Computed values

crystal; functional; result; observed
Al on GaP(110); r2SCAN; energy barrier for electrons 1.63 eV; Al on GaP: Schottky barrier for electrons = 1.07 eV (300 K)
Al electrode separated from the Si(110) substrate by 3 GaP planes; PBE; "energy barrier for electrons 0.896 eV; midgap state density (log10) 13.24 per eV and cm²; interfacial work of separation 1.77 J/m2"; -